Calculated properties

Zr0.5Ti0.31Al0.19 metallic glass by r²SCAN (remark: a learned potential made the glass) → harmonic c_V at 100 K 0.236 J g⁻¹ K⁻¹, harmonic c_V at 150 K 0.299 J g⁻¹ K⁻¹, harmonic c_V at 200 K 0.330 J g⁻¹ K⁻¹, harmonic c_V at 250 K 0.346 J g⁻¹ K⁻¹, harmonic c_V at 300 K 0.356 J g⁻¹ K⁻¹, harmonic c_V at 400 K 0.366 J g⁻¹ K⁻¹
Cu6TaNbSe8 in F-43m, #216, V_Se center, site 16e at 0.62 0.62 0.62 by HSE → donor level (+1/0) above E_v 0.83 eV, donor level (+1/0) below E_c 1.47 eV, acceptor level (0/-1) above E_v 2.20 eV, acceptor level (0/-1) below E_c 0.10 eV
Au8GaSb2 in C2/m, #12 by r²SCAN → plasma frequency ω_p 4.92 eV, √⟨v_F²⟩ 7.24 ×10⁵ m/s, interconnect figure of merit ρλ 15.6 ×10⁻¹⁶ Ω m², minimum plasma energy ħω_p 4.37 eV, max. plasma freq. 5.23 eV, ρλ product along the best axis 13.5 ×10⁻¹⁶ Ω m²
MgNiSnO4 in P4122, #91 by r²SCAN → ΔH_f -1.98 eV per atom
LaMnSiN in P4/nmm, #129 by r²SCAN → elastic stiffness C11 156 GPa, elastic stiffness C12 76.3 GPa, elastic stiffness C13 60.6 GPa, elastic stiffness C33 266 GPa, elastic stiffness C44 83.1 GPa, elastic stiffness C66 80.3 GPa
PuPt2Si2 in P4/nmm by r²SCAN → mean Pu Bader volume 19.6 Å³, mean Pt Bader volume 22.5 Å³, mean Si Bader volume 11.4 Å³
ZnSe (zinc selenide) by r²SCAN → total magnetic moment per atom 0.00 μB per atom
ordered Si0.5Sn0.5 in P3m1, #156, -2.25% biaxial strain in the (0001) plane by r²SCAN → mean atomic volume 26.2 A^3/atom